By experiment, one obtains for Nb3Al a Sommerfeld coefficient of 32 mJ/(mol K²).
Measurements on YbCuGe (hexagonal) yield a Sommerfeld coefficient of 1.35 mJ/(mol K²).
By experiment, one obtains for BaFe2As2 a Sommerfeld coefficient of 5.1 mJ/(mol K²).
Measurements on Nb0.993O0.007 (oxygen dissolved in Nb wire) yield a Sommerfeld coefficient of 7.37 mJ/(mol K²).